First-principles data

Calculations on Mg2V3O8 [P63mc] with r2SCAN+U (remark: has imaginary modes) yield a most negative phonon frequency of -536 cm^-1 and a maximum phonon wavenumber of 752 cm^-1.
With r2SCAN+rVV10, we obtain for BiSbOS₂ [#129] (remark: has imaginary modes) a most negative phonon frequency of -156 cm^-1, a maximum phonon wavenumber of 527 cm^-1 and a maximum longitudinal phonon frequency at the Gamma point of 526 cm^-1.
Calculations on La5YN6 [C2/m] with DFT (r2SCAN) (remark: has imaginary modes) yield a most negative phonon frequency of -205 cm^-1 and a maximum phonon wavenumber of 503 cm^-1.
Calculations on CuGeF₅ [#71] with DFT (r2SCAN) (remark: has imaginary modes) yield a most negative phonon frequency of -65 cm^-1.
Calculations on Hg₃(PO₄)Cl [#198] with DFT (r2SCAN) (remark: has imaginary modes) yield a most negative phonon frequency of -10 cm^-1, a maximum phonon wavenumber of 1048 cm^-1 and a maximum longitudinal phonon frequency at the Gamma point of 1048 cm^-1.
With DFT (r2SCAN), we obtain for Sr2CaTi3O9 [P4/mmm] (remark: has imaginary modes) a most negative phonon frequency of -145 cm^-1, a maximum phonon wavenumber of 868 cm^-1 and a maximum longitudinal phonon frequency at the Gamma point of 849 cm^-1.
With DFT (r2SCAN), we obtain for BaZr(AsO₄)₂ [#12] (remark: has imaginary modes) a most negative phonon frequency of -43 cm^-1, a maximum phonon wavenumber of 973 cm^-1 and a maximum longitudinal phonon frequency at the Gamma point of 958 cm^-1.
Calculations on francium thallium nickel fluoride (FrTlNiF₆) [#74] with r2SCAN+U (remark: has imaginary modes) yield a most negative phonon frequency of -25 cm^-1, a maximum phonon wavenumber of 554 cm^-1 and a maximum longitudinal phonon frequency at the Gamma point of 544 cm^-1.
Calculations on plutonium disulfide [#129] with DFT (r2SCAN) (remark: has imaginary modes) yield a most negative phonon frequency of -69 cm^-1 and a maximum phonon wavenumber of 290 cm^-1.
Calculations on Bi₃AsTe₃S₃ [#160] with r2SCAN+rVV10 (remark: has imaginary modes) yield a most negative phonon frequency of -65 cm^-1.